r2SCAN predicts that Sc4Co2Sn5 (P2/m) has a bare plasma frequency ωpl of 3.65 eV, a r.m.s. Fermi speed of 5.32 ×10⁵ m/s, a λ × ρ0 of 20.8 ×10⁻¹⁶ Ω m², a ħω_p,min of 2.44 eV, a largest intraband plasma frequency of 5.05 eV and a product of bulk resistivity and mean free path (ρ0λ) along the optimal axis of 11.4 ×10⁻¹⁶ Ω m².

r2SCAN predicts that Ba3Pt4Ga4 (Cmcm) has a bare plasma frequency ωpl of 2.79 eV, a r.m.s. Fermi speed of 4.16 ×10⁵ m/s, a λ × ρ0 of 28.5 ×10⁻¹⁶ Ω m², a ħω_p,min of 2.31 eV, a largest intraband plasma frequency of 3.21 eV and a product of bulk resistivity and mean free path (ρ0λ) along the optimal axis of 23.7 ×10⁻¹⁶ Ω m².

r2SCAN predicts that SrRhGa4Ge2 (P4/mmm) has a bare plasma frequency ωpl of 4.28 eV, a r.m.s. Fermi speed of 7.67 ×10⁵ m/s, a λ × ρ0 of 21.5 ×10⁻¹⁶ Ω m², a ħω_p,min of 3.62 eV, a largest intraband plasma frequency of 4.57 eV and a product of bulk resistivity and mean free path (ρ0λ) along the optimal axis of 18.8 ×10⁻¹⁶ Ω m².

r2SCAN gives Ca2CoIr3Ge4 (P-4m2) a bare plasma frequency ωpl of 3.48 eV, a r.m.s. Fermi speed of 4.41 ×10⁵ m/s, a λ × ρ0 of 19.2 ×10⁻¹⁶ Ω m², a ħω_p,min of 1.89 eV, a largest intraband plasma frequency of 4.05 eV and a product of bulk resistivity and mean free path (ρ0λ) along the optimal axis of 14.5 ×10⁻¹⁶ Ω m².

r2SCAN predicts that NbRh2Al3 (P4/mmm) has a bare plasma frequency ωpl of 4.33 eV, a r.m.s. Fermi speed of 5.06 ×10⁵ m/s, a λ × ρ0 of 15.2 ×10⁻¹⁶ Ω m², a ħω_p,min of 4.02 eV, a largest intraband plasma frequency of 4.48 eV and a product of bulk resistivity and mean free path (ρ0λ) along the optimal axis of 13.8 ×10⁻¹⁶ Ω m².

r2SCAN predicts that La2ScZn3Ga4 (P-4m2) has a bare plasma frequency ωpl of 2.81 eV, a r.m.s. Fermi speed of 4.21 ×10⁵ m/s, a λ × ρ0 of 35.9 ×10⁻¹⁶ Ω m², a ħω_p,min of 1.11 eV, a largest intraband plasma frequency of 3.35 eV and a product of bulk resistivity and mean free path (ρ0λ) along the optimal axis of 26.4 ×10⁻¹⁶ Ω m².

r2SCAN gives LaBi2O4Te (P4/mmm) a bare plasma frequency ωpl of 2.96 eV, a r.m.s. Fermi speed of 7.05 ×10⁵ m/s, a λ × ρ0 of 40.0 ×10⁻¹⁶ Ω m², a ħω_p,min of 0.20 eV, a largest intraband plasma frequency of 3.62 eV and a product of bulk resistivity and mean free path (ρ0λ) along the optimal axis of 26.7 ×10⁻¹⁶ Ω m².

r2SCAN predicts that Ag6S2F3 (P-1) has a bare plasma frequency ωpl of 1.82 eV, a r.m.s. Fermi speed of 2.50 ×10⁵ m/s, a λ × ρ0 of 38.9 ×10⁻¹⁶ Ω m², a ħω_p,min of 1.25 eV, a largest intraband plasma frequency of 2.25 eV and a product of bulk resistivity and mean free path (ρ0λ) along the optimal axis of 26.8 ×10⁻¹⁶ Ω m².

r2SCAN gives TaPd2Pt4 (C2/m) a bare plasma frequency ωpl of 3.52 eV, a r.m.s. Fermi speed of 3.15 ×10⁵ m/s, a λ × ρ0 of 14.1 ×10⁻¹⁶ Ω m², a ħω_p,min of 2.76 eV, a largest intraband plasma frequency of 3.90 eV and a product of bulk resistivity and mean free path (ρ0λ) along the optimal axis of 11.4 ×10⁻¹⁶ Ω m².

r2SCAN gives ordered ScMg0.25Zn0.75 (P4/mmm) a bare plasma frequency ωpl of 2.98 eV, a r.m.s. Fermi speed of 2.89 ×10⁵ m/s, a λ × ρ0 of 17.7 ×10⁻¹⁶ Ω m², a ħω_p,min of 2.48 eV, a largest intraband plasma frequency of 3.21 eV and a product of bulk resistivity and mean free path (ρ0λ) along the optimal axis of 15.3 ×10⁻¹⁶ Ω m².

r2SCAN predicts that simple cubic arsenic has a bare plasma frequency ωpl of 12.60 eV, a r.m.s. Fermi speed of 17.4 ×10⁵ m/s and a λ × ρ0 of 5.51 ×10⁻¹⁶ Ω m².

r2SCAN predicts that Ba3Zr2O6 (I4/mmm) has a bare plasma frequency ωpl of 1.45 eV, a r.m.s. Fermi speed of 3.67 ×10⁵ m/s, a λ × ρ0 of 89.2 ×10⁻¹⁶ Ω m², a ħω_p,min of 0.07 eV, a largest intraband plasma frequency of 1.77 eV and a product of bulk resistivity and mean free path (ρ0λ) along the optimal axis of 59.5 ×10⁻¹⁶ Ω m².

r²SCAN+rVV10 predicts that Th3P4-type Nd3Se4 has a bare plasma frequency ωpl of 2.47 eV, a r.m.s. Fermi speed of 2.90 ×10⁵ m/s and a λ × ρ0 of 24.4 ×10⁻¹⁶ Ω m².

r²SCAN+rVV10 predicts that Y4Cu3Bi8 (P-4m2) has a bare plasma frequency ωpl of 4.48 eV, a r.m.s. Fermi speed of 7.53 ×10⁵ m/s, a λ × ρ0 of 21.5 ×10⁻¹⁶ Ω m², a ħω_p,min of 1.84 eV, a largest intraband plasma frequency of 5.32 eV and a product of bulk resistivity and mean free path (ρ0λ) along the optimal axis of 15.7 ×10⁻¹⁶ Ω m².

r2SCAN predicts that Y2Pd4GaSn3 (P-4m2) has a bare plasma frequency ωpl of 4.79 eV, a r.m.s. Fermi speed of 6.17 ×10⁵ m/s, a λ × ρ0 of 13.8 ×10⁻¹⁶ Ω m², a ħω_p,min of 3.75 eV, a largest intraband plasma frequency of 5.23 eV and a product of bulk resistivity and mean free path (ρ0λ) along the optimal axis of 11.6 ×10⁻¹⁶ Ω m².

r2SCAN predicts that Hf6Zn5In (Immm) has a bare plasma frequency ωpl of 3.08 eV, a r.m.s. Fermi speed of 3.63 ×10⁵ m/s, a λ × ρ0 of 19.8 ×10⁻¹⁶ Ω m², a ħω_p,min of 2.88 eV, a largest intraband plasma frequency of 3.38 eV and a product of bulk resistivity and mean free path (ρ0λ) along the optimal axis of 15.6 ×10⁻¹⁶ Ω m².